{"formula": "triclinic Na2Cu7O2(SeO3)4Cl4", "sg": "No. 2", "xc": "r²SCAN", "hull distance [meV per atom]": 0.0, "atomization energy per atom [eV/atom]": 3.70, "density [g/cm³]": 4.12}
{"formula": "6H-perovskite Ba3CaSb2O9", "xc": "r²SCAN", "hull distance [meV per atom]": 0.0, "atomization energy per atom [eV/atom]": 5.18, "density [g/cm³]": 5.98, "formation energy with SOC [eV/atom]": -2.583}
{"formula": "CsPbCdCl5", "sg": "C2/c", "xc": "r2SCAN+rVV10", "hull distance [meV per atom]": 95, "atomization energy per atom [eV/atom]": 3.09, "density [g/cm³]": 3.81, "formation energy with SOC [eV/atom]": -1.579}
{"formula": "monoclinic ZrH2I6", "sg": "No. 15", "xc": "r2SCAN+rVV10", "hull distance [meV per atom]": 19, "atomization energy per atom [eV/atom]": 2.72, "density [g/cm³]": 4.48, "formation energy with SOC [eV/atom]": -0.558}
{"formula": "monoclinic KLiHgSe2", "sg": "No. 12", "xc": "r2SCAN+rVV10", "hull distance [meV per atom]": 29, "atomization energy per atom [eV/atom]": 2.71, "density [g/cm³]": 4.93, "formation energy with SOC [eV/atom]": -0.977}
{"formula": "orthorhombic CaYAuTe3", "sg": "No. 63", "xc": "r2SCAN+rVV10", "hull distance [meV per atom]": 51, "atomization energy per atom [eV/atom]": 4.29, "density [g/cm³]": 6.81, "formation energy with SOC [eV/atom]": -1.297}
{"formula": "Na2SrCaCl6", "sg": "R3", "xc": "r2SCAN+rVV10", "hull distance [meV per atom]": 35, "atomization energy per atom [eV/atom]": 3.98, "density [g/cm³]": 2.39}
{"formula": "tetragonal SrEuH2Br2", "sg": "No. 99", "xc": "r²SCAN", "hull distance [meV per atom]": 2, "atomization energy per atom [eV/atom]": 3.47, "density [g/cm³]": 5.22}
{"formula": "tetragonal CoGa2S4", "sg": "No. 82", "xc": "r²SCAN", "hull distance [meV per atom]": 0.0, "atomization energy per atom [eV/atom]": 3.92, "density [g/cm³]": 3.75}
{"formula": "monoclinic Cs2Li2CeSe4", "sg": "No. 12", "xc": "r2SCAN+rVV10", "hull distance [meV per atom]": 0.0, "atomization energy per atom [eV/atom]": 3.88, "density [g/cm³]": 4.65}
{"formula": "monoclinic BaV2SiO8", "sg": "No. 12", "xc": "r²SCAN", "hull distance [meV per atom]": 35, "atomization energy per atom [eV/atom]": 6.08, "density [g/cm³]": 3.88}
{"formula": "cubic Ca3W2Si3O12", "sg": "No. 230", "xc": "r2SCAN+U", "hull distance [meV per atom]": 51, "density [g/cm³]": 5.45}